1. MoNi3As3 (space group C2/m): r²SCAN+rVV10 magnetic moment 0.00 μB/atom